compound  space group  method  calculated band gap [eV]
KAuO  I4/mmm  HSE06  2.76